DFT results

With r2SCAN meta-GGA, we obtain for ordered Ga₀.₃₇₅Al₀.₆₂₅As (P3m1, No. 156) a cell volume of 365.2 Å³ and a number of atoms in the cell of 16.

Calculations on strontium nickel tungstate (I4/m, No. 87) with r2SCANh yield a conventional cell volume (Z = 2) of 243.2 Å³ and a volume per atom of 12.16 Å³.

Calculations on LaHf₂CoIr (Cmcm, No. 63) with r2SCAN meta-GGA yield a unit cell volume (Z = 4) of 421.0 Å³.

Calculations on ordered TlI₀.₅Br₀.₅ (Fm-3m, No. 225) with rev-vdW-DF2 yield a cell volume V of 549.4 Å³, a number of atoms in the cell of 16 and a volume per atom of 34.34 Å³.

With optB86b-vdW, we obtain for strontium hydride fluoride (Pnma, No. 62) a unit cell volume of 182.8 Å³, a number of formula units Z of 4 and a volume per atom of 15.23 Å³.

Calculations on RuSnSi₂As₅ (P-1, No. 2) with r2SCAN+rVV10 yield a unit cell volume (Z = 2) of 371.2 Å³ and a volume per atom of 20.62 Å³.

Calculations on Au₁₀InSn (C2/m, No. 12) with DFT (PBEsol) yield a unit cell volume (Z = 2) of 426.1 Å³ and a volume per atom of 17.75 Å³.

Calculations on ordered HgTe₀.₂₅S₀.₇₅ (P-43m, No. 215) with Stillinger-Weber (force field) yield a unit cell volume of 216.4 Å³ and a number of atoms in the cell of 8.

Calculations on In₃PtSn₈ (Pm-3m, No. 221) with HSE06 hybrid DFT yield a cell volume (Z = 1) of 341.6 Å³.

With DFT (PBEsol), we obtain for Hf₆Rh₈NiPt (I4/mmm, No. 139) a unit cell volume (32 atoms) of 504.9 Å³.

Calculations on Ga₂Al₂BP₅ (R3m, No. 160) with PET-OMat-S+D3(BJ) (machine-learned potential) yield a volume of the conventional unit cell (hexagonal axes) of 553.3 Å³, a number of formula units Z of 3 and a volume per atom of 18.44 Å³.

Calculations on LuZrN₂ (P4/mmm, No. 123) with PET-OMat-S (machine-learned potential) yield a volume of the conventional unit cell (4 atoms) of 50.59 Å³.

Calculations on PbHg₂STe₂ (P3m1, No. 156) with vdW-DF-cx yield a volume of the conventional unit cell of 195.4 Å³, a number of atoms in the cell of 6 and a volume per atom of 32.57 Å³.

Calculations on K₃TlAc₄Se₈ (C2/m, No. 12) with r2SCAN+rVV10 yield a unit cell volume (32 atoms) of 1085 Å³.

With HSE06 hybrid DFT, we obtain for Pd3S (Cmcm) a volume of the unit cell of 250.4 Å³ and a number of formula units Z of 4.

With AM05, we obtain for RbAgC₂ (P4/mmm, No. 123) a unit cell volume (Z = 1) of 108.8 Å³.